First-principles data

formula & space group & theory & result \\
\hline
PtFeMg₂O₆ & R3 & r2SCAN+U & unit-cell volume (hexagonal axes, Z = 3) 313.8 Å³; volume per atom 10.46 Å³ \\
rocksalt scandium monophosphide & - & PET-OMat-S (machine-learned potential) & unit-cell volume (Z = 4) 150.6 Å³ \\
Zn₃Dy₅ & I4/mcm & DFT-r2SCAN & unit-cell volume (32 atoms) 804.5 Å³ \\
Sc6AuGa3 & P21/m & DFT-r2SCAN & unit-cell volume (Z = 2) 405.4 Å³ \\
NbZrGe & I4/mmm & DFT-PBEsol & unit-cell volume 217.6 Å³; number of formula units Z 4; volume per atom 18.13 Å³ \\
gallium monophosphide (GaP) & R3̄m & CHGNet 0.3.0 (machine-learned potential) & unit-cell volume (hexagonal axes) 252.0 Å³; number of formula units Z 6; volume per atom 21.00 Å³ \\
Si₄GeSn₃ & Pmm2 & DFT-HSE06 & unit-cell volume 203.3 Å³; number of formula units Z 1 \\
yttrium orthotantalate (YTaO₄) & P2₁/c & SevenNet-0+D3(BJ) (machine-learned potential) & unit-cell volume 159.2 Å³; number of atoms in the cell 12 \\